Calculated properties

Within r2SCAN+rVV10, monoclinic ordered Cs$_{0.5}$Rb$_{0.5}$CuSe (space group P2$_1$/m, #11) is found to have an unsigned quadrupole coupling constant (QCC) of Rb of 10.1 MHz, a highest NQR transition frequency for Rb of 5.03 MHz, an electric field gradient (EFG) V$_{zz}$ at copper nuclei of -8.36 ×10²¹ V/m², an electric field gradient asymmetry η at the copper nucleus of 0.11, an unsigned quadrupole coupling constant (QCC) of Cu of 44.5 MHz and a highest NQR transition frequency for Cu of 22.3 MHz.

triclinic BaCo$_2$(P$_2$O$_7$)$_2$ (space group P$\bar{1}$, #2) was studied in r2SCAN+U, where its unsigned quadrupole coupling constant (QCC) of Co equals 215 MHz and its highest NQR transition frequency for Co equals 45.7 MHz.

hexagonal SrCa$_2$Zn$_6$ (space group P6/mmm, #191) was studied in r2SCAN, where its unsigned quadrupole coupling constant (QCC) of Ca equals 0.775 MHz, its highest NQR transition frequency for Ca equals 0.166 MHz, its electric field gradient (EFG) V$_{zz}$ at zinc nuclei equals 7.35 ×10²¹ V/m², its electric field gradient asymmetry η at the zinc nucleus equals 0.05, its unsigned quadrupole coupling constant (QCC) of Zn equals 21.7 MHz and its highest NQR transition frequency for Zn equals 6.50 MHz.

Within r2SCAN, tetragonal Sc$_2$ZrAgO (space group P4/mmm, #123) is found to have an unsigned quadrupole coupling constant (QCC) of Zr of 7.72 MHz, a highest NQR transition frequency for Zr of 2.32 MHz, an electric field gradient (EFG) V$_{zz}$ at silver nuclei of 3.50 ×10²¹ V/m², an electric field gradient asymmetry η at the silver nucleus of 0.00, an electric field gradient (EFG) V$_{zz}$ at oxygen nuclei of 0.18 ×10²¹ V/m² and an electric field gradient asymmetry η at the oxygen nucleus of 0.00.

tetragonal MnNi$_3$Zn$_2$ (space group P4/mmm, #123) was studied in r2SCAN, where its unsigned quadrupole coupling constant (QCC) of Zn equals 1.47 MHz and its highest NQR transition frequency for Zn equals 0.441 MHz.

monoclinic La$_2$IrZnIn (space group P2$_1$/m, #11) was studied in r2SCAN, where its unsigned quadrupole coupling constant (QCC) of In equals 107 MHz and its highest NQR transition frequency for In equals 17.9 MHz.

Within r2SCAN, monoclinic Na$_2$SrSn$_4$ (space group C2/c, #15) is found to have an unsigned quadrupole coupling constant (QCC) of Sr of 7.91 MHz and a highest NQR transition frequency for Sr of 1.28 MHz.

Within r2SCAN, LaGeO3Cl (space group C2/m, no. 12) is found to have an unsigned quadrupole coupling constant (QCC) of Ge of 61.5 MHz, a highest NQR transition frequency for Ge of 10.2 MHz, an electric field gradient (EFG) V$_{zz}$ at chlorine nuclei of -1.02 ×10²¹ V/m², an electric field gradient asymmetry η at the chlorine nucleus of 0.92, an unsigned quadrupole coupling constant (QCC) of Cl of 2.02 MHz and a highest NQR transition frequency for Cl of 1.14 MHz.

Within r2SCAN, HfNb2Al (space group P21/m) is found to have an unsigned quadrupole coupling constant (QCC) of Al of 7.73 MHz and a highest NQR transition frequency for Al of 2.31 MHz.

orthorhombic MgMnB$_{14}$ (space group Imma, #74) was studied in r2SCAN, where its unsigned quadrupole coupling constant (QCC) of Mn equals 72.0 MHz and its highest NQR transition frequency for Mn equals 19.4 MHz.

CaLa3Pt3 (space group R-3) was studied in r2SCAN, where its unsigned quadrupole coupling constant (QCC) of La equals 15.5 MHz.

Within r2SCAN+rVV10, trigonal ordered K$_{1.5}$Li$_{0.5}$MgCl$_4$ (space group P$\bar{3}$m1, #164) is found to have an unsigned quadrupole coupling constant (QCC) of Mg of 6.13 MHz and a highest NQR transition frequency for Mg of 1.84 MHz.

EuSb2O4Cl (space group P4/mmm) was studied in r2SCAN, where its unsigned quadrupole coupling constant (QCC) of O equals 4.81 MHz, its highest NQR transition frequency for O equals 1.30 MHz, its electric field gradient (EFG) V$_{zz}$ at chlorine nuclei equals 1.46 ×10²¹ V/m², its electric field gradient asymmetry η at the chlorine nucleus equals 0.00, its unsigned quadrupole coupling constant (QCC) of Cl equals 2.88 MHz and its highest NQR transition frequency for Cl equals 1.44 MHz.

Within r2SCAN, rhombohedral SrSc$_2$Pt$_9$ (space group R$\bar{3}$m, #166) is found to have an unsigned quadrupole coupling constant (QCC) of Sc of 1.27 MHz and a highest NQR transition frequency for Sc of 0.273 MHz.

Within r2SCAN+rVV10, La8GeAs3Te4 (space group R-3m) is found to have an unsigned quadrupole coupling constant (QCC) of As of 8.18 MHz and a highest NQR transition frequency for As of 4.43 MHz.

CoNi2 (space group I4/mmm) was studied in r2SCAN, where its unsigned quadrupole coupling constant (QCC) of Ni equals 2.14 MHz and its highest NQR transition frequency for Ni equals 1.07 MHz.